Simulation summary

Q: What does r2SCAN meta-GGA give for Ca2PaIr2 (space group C2/c)?
A: The energy above the hull (EAH) is 0.0 meV/atom, the E_coh per atom is 5.64 eV atom⁻¹, the electronic DOS g(EF) is 0.44 per eV per atom, the γ_band is 5.25 mJ/(mol K²), the density ρ is 9.22 g/cm^3 and the spin-orbit-corrected formation energy per atom is -0.675 eV atom⁻¹.

Q: What does PBEsol+DMFT give for intermetallic Co₅Ni₃ (space group I4̄m2)?
A: The γ is 152.16 mJ/(mol K²).

Task: estimate the r²SCAN+rVV10 result for AsNi₂Te₂ (space group P6₃/mmc).
Answer: energy above the hull (EAH) 10 meV/atom, E_coh per atom 3.84 eV atom⁻¹, electronic DOS g(EF) 0.58 per eV per atom, γ_band 6.80 mJ/(mol K²), density ρ 7.47 g/cm^3 and spin-orbit-corrected formation energy per atom -0.262 eV atom⁻¹

Task: estimate the r2SCAN meta-GGA result for MnPd4Cu3 (space group P4/mmm).
Answer: energy above the hull (EAH) 0.0 meV/atom, E_coh per atom 4.17 eV atom⁻¹, electronic DOS g(EF) 0.23 per eV per atom, γ_band 4.32 mJ/(mol K²) and density ρ 10.22 g/cm^3

Q: What does PBEsol+DMFT give for intermetallic Mg₂Co₂Ga (space group Immm)?
A: The γ is 25.160 mJ/(mol K²).

Q: What does r2SCAN meta-GGA give for intermetallic LaYCo₁₇ (space group R3m)?
A: The energy above the hull (EAH) is 20 meV/atom, the E_coh per atom is 4.68 eV atom⁻¹, the electronic DOS g(EF) is 0.91 per eV per atom, the γ_band is 40.7 mJ/(mol K²) and the density ρ is 8.37 g/cm^3.

Q: What does r²SCAN+rVV10, harmonic, at constant volume give for sulvanite-type Cu₃NbTe₄?
A: The harmonic vibrational heat capacity at 298 K calculated with r2SCAN is 191.2 J/(mol K).

Task: estimate the r²SCAN+rVV10 result for Sr₂CaBiN (strontium calcium bismuth nitride) (space group P4/mmm).
Answer: vibrational entropy S_vib at T = 50 K 28.0 J/(mol K), vibrational entropy S_vib at T = 100 K 74.0 J/(mol K), vibrational entropy S_vib at T = 200 K 141.5 J/(mol K), vibrational entropy S_vib at T = 298 K 186.5 J/(mol K), vibrational entropy S_vib at T = 600 K 271.0 J/(mol K) and vibrational entropy S_vib at T = 1000 K 334.0 J/(mol K)

Task: estimate the r2SCAN meta-GGA result for Li₂PuN₂ (lithium plutonium nitride) (space group P3̄m1).
Answer: energy above the hull (EAH) 0.0 meV/atom, E_coh per atom 4.26 eV atom⁻¹, electronic DOS g(EF) 0.15 per eV per atom, γ_band 1.80 mJ/(mol K²), density ρ 8.20 g/cm^3 and spin-orbit-corrected formation energy per atom -1.095 eV atom⁻¹

Q: What does r2SCAN meta-GGA give for W2Mo13 (space group P-1)?
A: The energy above the hull (EAH) is 4 meV/atom, the E_coh per atom is 5.94 eV atom⁻¹, the electronic DOS g(EF) is 0.52 per eV per atom, the γ_band is 18.6 mJ/(mol K²), the density ρ is 11.4 g/cm^3 and the spin-orbit-corrected formation energy per atom is 0.005 eV atom⁻¹.

Q: What does r2SCAN meta-GGA give for intermetallic Sc₃Ni₂Rh (space group P4/mmm)?
A: The energy above the hull (EAH) is 6 meV/atom, the E_coh per atom is 5.13 eV atom⁻¹, the electronic DOS g(EF) is 0.53 per eV per atom, the γ_band is 7.50 mJ/(mol K²) and the density ρ is 6.17 g/cm^3.

Q: What does r2SCAN meta-GGA give for intermetallic Mg₆NiPt₅ (space group Cmmm)?
A: The energy above the hull (EAH) is 18 meV/atom, the E_coh per atom is 4.39 eV atom⁻¹, the electronic DOS g(EF) is 0.21 per eV per atom, the γ_band is 6.1 mJ/(mol K²), the density ρ is 10.74 g/cm^3 and the spin-orbit-corrected formation energy per atom is -0.749 eV atom⁻¹.

Q: What does PBEsol+DMFT give for intermetallic Co₅AlCu (space group I4mm) (+0.8% (001) biaxial strain)?
A: The γ is 79.03 mJ/(mol K²).

Task: estimate the PBEsol+DMFT result for Li₃CuBr₆ (lithium copper bromide) (space group R3).
Answer: γ 34.07 mJ/(mol K²)

Task: estimate the PBEsol+DMFT result for Nb2TaVGe4Sb4 (space group I4mm).
Answer: γ 11.86 mJ/(mol K²)

Task: estimate the r2SCAN meta-GGA result for bcc rubidium (Rb).
Answer: energy above the hull (EAH) 0.0 meV/atom, E_coh per atom 0.75 eV atom⁻¹, electronic DOS g(EF) 0.84 per eV per atom, γ_band 1.98 mJ/(mol K²) and density ρ 1.50 g/cm^3
In experiments on it, the cohesive energy is 82 kJ/mol (sublimation energy), the Sommerfeld coefficient is 2.41 mJ/(mol K²) (low-temperature calorimetry) and the density is 1.5 g/cm³ (bcc).